{"formula": "Ba2ZnCl6", "sg": "P-3", "xc": "r2SCAN+rVV10", "unit cell volume (Z = 1) [Å³]": 222.6, "volume per atom [Å³]": 24.73}
{"formula": "TiAgZnIn", "sg": "Cmm2", "xc": "r2SCAN meta-GGA", "unit cell volume (8 atoms) [Å³]": 138.6}
{"formula": "potassium scandium titanium oxide KScTi2O6", "sg": "I-42m", "xc": "DFT (PBE)", "unit cell volume (Z = 2) [Å³]": 225.2}
{"formula": "Pt-Ni-Al-Co compound Pt4NiAl4Co", "sg": "Amm2", "xc": "PET-OMat-S (machine-learned potential)", "volume of the conventional unit cell (Z = 2) [Å³]": 278.0}
{"formula": "lutetium iron germanide Lu3Fe4Ge4", "sg": "Immm", "xc": "DFT (PBE)", "conventional cell volume (22 atoms) [Å³]": 365.4}
{"formula": "Fe-Rh-Sn compound Fe3Rh4Sn", "sg": "Im-3m", "xc": "r2SCAN meta-GGA", "cell volume [Å³]": 226.1, "number of atoms in the cell": 16}
{"formula": "BaLa5Ir3", "sg": "Pbca", "xc": "r2SCAN meta-GGA", "unit-cell volume (72 atoms) [Å³]": 2305, "volume per atom [Å³]": 32.01}
{"formula": "lanthanum bismuth aluminum oxide LaBiAl2O6", "sg": "P-3m1", "xc": "r2SCAN meta-GGA", "conventional cell volume (Z = 1) [Å³]": 132.0}
{"formula": "Ag3PO4", "sg": "P-43n", "xc": "revTPSS", "volume of the unit cell [Å³]": 217.3, "number of formula units Z": 2}
{"formula": "YAl3O6", "sg": "C2/m", "xc": "MACE-MPA-0 (machine-learned potential)", "unit cell volume [Å³]": 233.1, "number of atoms in the cell": 20}
{"formula": "yttrium rhodium carbide YRhC2", "sg": "C2", "xc": "r2SCAN meta-GGA", "unit cell volume [Å³]": 106.7, "number of atoms in the cell": 8}
{"formula": "Sc4SnN2Se", "sg": "P-6m2", "xc": "r2SCAN meta-GGA", "unit cell volume (Z = 1) [Å³]": 129.5}
{"formula": "copper palladium telluride CuPdTe3", "sg": "R3m", "xc": "optB86b-vdW", "volume of the conventional unit cell (hexagonal axes, 15 atoms) [Å³]": 374.4}
{"formula": "hafnium tantalum niobium silicide Hf2TaNbSi2", "sg": "Immm", "xc": "r2SCAN meta-GGA", "cell volume V (12 atoms) [Å³]": 212.8}
{"formula": "MnLaCaSbO6", "sg": "Pc", "xc": "r2SCAN+U", "cell volume V [Å³]": 257.4, "number of atoms in the cell": 20}
{"formula": "PdGeSi", "sg": "I4mm", "xc": "HSE06 hybrid DFT", "cell volume [Å³]": 93.64, "number of formula units Z": 2, "volume per atom [Å³]": 15.61}